We ran r2SCAN with HSE06 band edges on Si (100) with a Zr5Si3 overlayer, with segregated Ir (remark: this method failed its lab check) and found that its Schottky barrier height for electrons is 0.39 eV and its Schottky barrier height for holes is 0.72 eV.